Simulation summary

Ge2Si [No. 139] by PET-OMat-S (machine-learned potential) → unit cell volume (Z = 2) 116.5 Å³, volume per atom 19.42 Å³
GaB2Al3P6 [P31m] by PET-OMat-S (machine-learned potential) → unit cell volume (12 atoms) 210.3 Å³
W2Pd12InGa [No. 139] by PBEsol → unit cell volume 473.8 Å³, number of formula units Z 2
Tm2CO [No. 15] by r2SCAN → unit cell volume (Z = 8) 457.6 Å³
CuFeSeS [No. 119] by r2SCAN → unit cell volume 649.0 Å³, number of atoms in the cell 32
RuPt2Ni2Al5 [No. 99] by r2SCAN+rVV10 → unit cell volume 130.3 Å³, number of atoms in the cell 10
Fe4N [No. 115] by r2SCAN → unit cell volume 55.60 Å³, number of formula units Z 1
Al2PbTe [No. 122] by HSE06+D3 → unit cell volume 473.4 Å³, number of formula units Z 4
brannerite-type MgV2O6 by LAK → unit cell volume (Z = 2) 208.4 Å³
Zn3S2Te [No. 44] by PET-OMAD-S (machine-learned potential) → unit cell volume (12 atoms) 261.9 Å³, volume per atom 21.82 Å³
cubic BaSnO3 [Pm-3m] by PBEsol → unit cell volume (Z = 1) 70.38 Å³, volume per atom 14.07 Å³
Ba2ZrPbO6 [No. 123] by LDA → unit cell volume 146.3 Å³, number of atoms in the cell 10